DFT results

Formula & Symmetry & Functional & BTE-calculated LTC along the a axis at 300 K using r2SCAN [W/mK] & Phonon thermal conductivity along b at 300 K from r²SCAN Boltzmann transport calculations [W/mK] & Lattice thermal conductivity along [001] at 300 K obtained by solving the BTE with r2SCAN force constants [W/mK] & Phonon MFP at 50% of cumulative κ$_{L}$ at 300 K from the Boltzmann transport equation with r2SCAN [nm] & Direction-averaged phonon thermal conductivity of the isotopically pure crystal at 300 K from the Boltzmann transport equation with r2SCAN [W/mK] & Γ$_{4ph}$/Γ$_{total}$ of heat-carrying phonons at 300 K (r2SCAN, BTE) [%] \\
\hline
YScO2(O2) & Cm & r2SCAN & 13.71 & 12.18 & 11.19 & 35.4 & 12.34 & 3.6 \\
Li$_{2}$SiSe$_{3}$ & No. 36 & r2SCAN & 2.74 & 3.35 & 4.06 & 80.8 & 3.46 & 14.8 \\
defect chalcopyrite CdAl$_{2}$Te$_{4}$ & No. 82 & r2SCAN+rVV10 & 3.51 & 3.51 & 3.79 & 81.2 & 3.66 & 10.0 \\
Ba$_{4}$TiO$_{6}$ & No. 167 & r2SCAN & 1.93 & 1.93 & 2.39 & 16.9 & 2.09 & 8.7 \\
stannite Cu2CdSiTe4 & I-42m & r2SCAN+rVV10 & 5.44 & 5.44 & 4.27 & 124.1 & 5.13 & 17.5 \\
Cd2Zn2TeSe3 & C2 & r2SCAN+rVV10 & 4.70 & 4.75 & 4.75 & 115.2 & 4.85 & 18.3 \\
ZnGaSnAs$_{3}$ & No. 17 & r2SCAN+rVV10 & 17.95 & 14.50 & 17.53 & 332.3 & 17.12 & 12.0 \\
Ag$_{2}$ZnIn$_{2}$S$_{5}$ & No. 8 & r2SCAN+rVV10 & 0.93 & 1.69 & 0.81 & 9.5 & 1.16 & 31.7 \\